First-principles data

r2SCAN+rVV10 run on Ir1 Se4 W1 (Cm, #8) finished: bulk-to-shear modulus ratio = 1.86, longitudinal sound velocity = 3.01 km/s, shear-wave speed c_s = 1.68 km/s, mean sound speed = 1.87 km/s, Debye temperature = 200 K, κ_L,min = 0.46 W/mK
r2SCAN+rVV10 run on Cd1 Cs2 Sb2 Sr1 (Pmc2_1, #26) finished: bulk-to-shear modulus ratio = 1.54, longitudinal sound velocity = 2.87 km/s, shear-wave speed c_s = 1.69 km/s, mean sound speed = 1.87 km/s, Debye temperature = 167 K, κ_L,min = 0.31 W/mK
r2SCAN+U run on Sr2FeAs2O6 (C2/m) finished: bulk-to-shear modulus ratio = 1.88, longitudinal sound velocity = 4.58 km/s, shear-wave speed c_s = 2.55 km/s, mean sound speed = 2.84 km/s, Debye temperature = 349 K, κ_L,min = 0.92 W/mK
r²SCAN run on In2 Mo1 O6 (P4_2/mnm, #136) finished: bulk-to-shear modulus ratio = 2.55, longitudinal sound velocity = 6.75 km/s, shear-wave speed c_s = 3.43 km/s, mean sound speed = 3.84 km/s, Debye temperature = 495 K, κ_L,min = 1.4 W/mK